Computed values

Pt₃Zn₃Ga (R3̄m) by DFT (r2SCAN) -> average Bader charge of Pt -0.86 e, average Bader charge of Zn 0.62 e, average Bader charge of Ga 0.73 e
Li₂BaCaAs₂ (P3̄m1) by r2SCAN shifted to the HSE06 gap -> RI at 589 nm (polarization ⊥ c) 3.28, index of refraction for c-polarized light (589 nm) 3.60
Y₄SiSe₃ (Pm3̄m) by DFT (r2SCAN) -> ħω_p (intraband, unscreened) 4.30 eV, lowest plasmon excitation energy 16.67 eV, fraction of incident sunlight absorbed by an opaque specimen 54 %, daylight transmission at 10 nm thickness 55 %, interband ε2 averaged over 800–2500 nm 10
A15 V3Ga (Pm-3n) by DFT (r2SCAN) -> average Bader charge of V 0.40 e, average Bader charge of Ga -1.20 e